Computed values

r²SCAN predicts that KTlH2Br4 (space group I422) has a formation enthalpy of -1.0 eV atom⁻¹.
r²SCAN+U+rVV10 gives K2PbCuCl6 (space group P21/c) a formation enthalpy of -1.5 eV atom⁻¹.
r²SCAN+rVV10 gives C<sub>10</sub>H<sub>20</sub>N<sub>4</sub>O<sub>4</sub>S (space group P-1, #2) a formation enthalpy of -0.4 eV atom⁻¹.
r²SCAN gives Ta<sub>3</sub>Co<sub>2</sub>Au<sub>3</sub> (space group P2/m, #10) a formation enthalpy of 0.0 eV atom⁻¹.